First-principles data

Ca3AlAs3 in Pnma by DFT (r2SCAN) => lattice thermal conductivity in its best direction at 300 K by the Boltzmann equation in r2SCAN 3.68 W/(m K)
Zr$_5$Ru$_4$Ni (110) surface in P4/mmm, #123, 4.5 Å thick by DFT-LDA => work function 3.74 eV
Mn$_2$GaGe in I4mm, #107 by DFT (PBEsol) => lowest optical phonon at the zone centre (negative if imaginary) 105.7 cm⁻¹
ScV$_2$Ga$_4$ in I4/mmm, #139 by HLE17 => density of states within about 0.2 eV of the Fermi level 0.560 states/eV per atom